{"formula": "WSSe", "sg": "P-3m1", "xc": "r2SCAN+rVV10", "unit cell volume (6 atoms) [Å³]": 116.0}
{"formula": "In6NBr3", "sg": "Fm-3m", "xc": "PBEsol", "cell volume V [Å³]": 1254, "number of formula units Z": 4}